DFT results

formula & symmetry & case & method & remark & result & lab value \\
\hline
Fm-3m NaCl(100) on I4/m Ga2Te5(101) & - & - & r²SCAN+rVV10 & - & work of separation 0.170 J/m^2; shortest interatomic distance across the interface 3.19 Å; interface dipole -0.0857 eV & - \\
simple cubic barium bismuthate & - & - & r2SCAN & - & reflectivity for light of wavelength 450 nm 12 %; reflectivity for light of wavelength 550 nm 5 %; reflectivity for light of wavelength 633 nm 0.0 %; reflectivity for light of wavelength 650 nm 2 % & - \\
metallic rhodium & Fm-3m & - & r2SCAN & - & ρ(300 K) 5 uOhm cm & resistivity = 4.51 μΩ cm (annealed) \\
WC-type zirconium monotelluride & - & evaluated at temperature T = 300 K & r2SCAN & - & 50% thermal conductivity accumulation frequency 84 cm⁻¹; 90% thermal conductivity accumulation frequency 139 cm⁻¹ & - \\
CsAg5Bi2 intermetallic & P3m1 & - & PET-MAD-S 1.6 (machine-learned potential) & - & lowest q = 0 optical phonon frequency ν_opt (minus sign if imaginary) 13.56 cm⁻¹ & - \\
sodium metaphosphate & P-1 & Cu interstitial defect & r²SCAN with HSE06 band edges & - & (+1/+2) double donor level above the valence band 1.61 eV; (+1/+2) double donor level below the conduction band 5.59 eV; (-1/+1) transition level above the valence band 4.89 eV; (-1/+1) transition level below the conduction band 2.31 eV & - \\
titanium vanadium oxide Ti2VO4 & Fdd2 & evaluated at temperature T = 600 K & r²SCAN+U & - & grain-interior phonon thermal conductivity parallel to a at 100 nm grain size 3.9 W m-1 K-1; single-grain lattice thermal conductivity κ_l (b axis, 100 nm grain) 3.2 W m-1 K-1; c-axis lattice thermal conductivity of a single 100 nm grain 4.9 W m-1 K-1 & - \\
skutterudite SrPt4Ge12 & - & neutral vacancy on the Ge sublattice, germanium chemical potential at its upper limit & r2SCAN & - & defect formation energy without geometry optimisation 1.70 eV; Δμ_tot 0.0 μ_B & - \\
Mg2Zn3SeS4 & I-4m2 & (100) surface plane, outermost layer Mg2Zn3SeS4, subsurface Mg2Zn3SeS4 & r2SCAN & - & filled surface-state level above E_v 0.30 eV; average surface stress (f_xx + f_yy)/2 (positive in tension) 0.2 N/m & - \\
barium lanthanum palladium oxide Ba2LaPdO6 & Fm-3m & - & r2SCAN & metallic, and in good metals electrons carry most of the heat & bulk/shear modulus ratio 2.72; P-wave velocity V_P 5.41 km s⁻¹; sound velocity v_T (shear mode) 2.69 km s⁻¹; average speed of sound 3.01 km s⁻¹; θ_D 359 K; κ_ph,min 0.96 W m-1 K-1 & - \\
barium calcium magnesium phosphide BaCaMgP2 & Cmc2_1 & mobile holes (h⁺) & r²SCAN + SOC & The undoped crystal's own electrons and holes change the coefficient by 10 μV/K or more up to 10¹⁸ per cm³ at 900 K, and the second set's often at heavier doping and lower temperature too. Those values hang on the gap, and on giving electrons and holes the same relaxation time. r2SCAN usually makes a gap too narrow. HSE06 gives these bands a gap of 1.38 eV & thermopower S with 1e+18 carriers/cm³ at 300 K 445 μV/K; thermopower S with 1e+19 carriers/cm³ at 300 K 254 μV/K; thermopower S with 1e+20 carriers/cm³ at 300 K 105 μV/K; thermopower S with 1e+21 carriers/cm³ at 300 K 30 μV/K & - \\
barium magnesium platinum antimonide Ba2MgPt4Sb3 & P-4m2 & - & r2SCAN & - & imaginary dielectric function ε_2 (interband only) at 0.5 eV 45; imaginary dielectric function ε_2 (interband only) at 0.75 eV 21; imaginary dielectric function ε_2 (interband only) at 1 eV 15; imaginary dielectric function ε_2 (interband only) at 1.25 eV 17; imaginary dielectric function ε_2 (interband only) at 1.5 eV 15; imaginary dielectric function ε_2 (interband only) at 2 eV 13 & - \\
strontium zinc arsenide Sr2ZnAs2 & Cmc2_1 & - & r²SCAN+rVV10 & - & V_zz(Zn) -2.93 ×10²¹ V/m²; Zn quadrupolar asymmetry parameter η_Q 0.79; Zn quadrupolar coupling constant C_Q (absolute value) 8.65 MHz; highest ν_NQR(Zn) 2.37 MHz & - \\
rubidium calcium neptunium bromide RbCa2NpBr8 & P2/m & - & r²SCAN+rVV10 shifted to the HSE06 gap & - & n(0) 1.72; ε_∞ 2.96; index of refraction n for 589 nm light 1.75; zero-frequency electronic birefringence Δn(0) 0.036; birefringence value (Δn) at λ = 589 nm 0.041; Abbe number 38 & - \\
potassium thallium plutonium fluoride K2TlPuF6 & P2_1/c & - & r²SCAN+U & - & magnetization 0.29 T & - \\
VMo14Cr intermetallic & P4/mmm & - & r2SCAN & - & resistivity–mean free path product along the worst axis 8.90 ×10⁻¹⁶ Ω m² & - \\